Calculated properties

When L21 Pd2TiSn is calculated with rev-vdW-DF2, the volume of the unit cell (16 atoms) is 265.3 Å³ and the volume per atom is 16.58 Å³.

We ran DFT-r2SCAN on monoclinic YInSi2O7 (C2) and found that its conventional cell volume is 274.6 Å³ and its number of formula units Z is 2.

We ran DFT-PBEsol on K4Na2AsP (P-6m2) and found that its unit cell volume is 246.0 Å³ and its number of atoms in the cell is 8.

We ran r2SCAN+rVV10 on hexagonal NbSb (P-6m2) and found that its conventional cell volume is 42.00 Å³ and its number of atoms in the cell is 2.